DFT results

Task: estimate the rVV10 result for trigonal W2Ti2S7Se (#156) ((0001) biaxial strain, ε = -1.5%).
Answer: lowest optical phonon at the zone centre (negative if imaginary) 13.50 cm⁻¹

Task: estimate the r²SCAN+rVV10 result for a random mixed crystal of GexSn1−xSe (x = 0.25) (#62).
Answer: formation energy -0.41 eV/atom

Task: estimate the r2SCAN meta-GGA result for rhombohedral CaMnSe2 (#166).
Answer: largest spin moment within a sphere 4.49 μB

Task: estimate the r2SCAN meta-GGA result for orthorhombic Ho2NiGe6 (#38).
Answer: plasma frequency 4.11 eV, rms Fermi velocity 7.64 ×10⁵ m/s, resistivity times mean free path 23.8 ×10⁻¹⁶ Ω m², lowest plasma frequency 2.37 eV, highest plasma frequency 4.99 eV and resistivity times mean free path along best axis 16.5 ×10⁻¹⁶ Ω m²